Compound  Symmetry  System  Method  Remark  Highest zone-center phonon frequency [cm-1]
AlScPAs  Cc, no. 9  -  DFT-PBEsol  without LO-TO splitting  395
TaAlCa2O6  Fm-3m, no. 225  -  GAM  without LO-TO splitting  870
W2TiTa  Fm-3m, no. 225  -  SevenNet-0 (machine-learned potential)  without LO-TO splitting  185
cadmium(II) chloride  R-3m, no. 166  -  DFT (LDA)  without LO-TO splitting  233
La2BiO2  I4/mmm  +1.6% biaxial strain in the (001) plane, other dimensions held  DFT-r2SCAN  without LO-TO splitting  411
Cs2GeP2  Ibam, no. 72  (100)-plane biaxial strain: -3.6%  PET-MAD-S 1.6 (machine-learned potential)  without LO-TO splitting  370
Zn2PbCs2Se3S  Cm, no. 8  -  DFT-r2SCAN  without LO-TO splitting  244
AlZnNO  Pmc2_1, no. 26  -  DFT-r2SCAN  without LO-TO splitting  779
Ba2TiO6Te  R3, no. 146  -  DFT-r2SCAN  without LO-TO splitting  782
MnMgSbO6  P-31c, no. 163  -  r2SCAN+U  without LO-TO splitting  668
ZnCu2Au  P4/mmm, no. 123  -  HISS  without LO-TO splitting  194
SrPb3S4  Cmmm  -  DFT-PBEsol  without LO-TO splitting  244
graftonite ferrous orthophosphate  -  -  r2SCAN+U  without LO-TO splitting  1147
Co2LuGe2  I4/mmm, no. 139  under uniaxial strain of +3% in the [001] direction, other dimensions fixed  HISS  without LO-TO splitting  327
PbMg2S3  P-3m1, no. 164  (0001)-plane biaxial strain: +2%  DFT-PBEsol  without LO-TO splitting  331
SiSn  P63mc  +2% biaxial strain in the (0001) plane  PET-OMAD-S (machine-learned potential)  without LO-TO splitting  329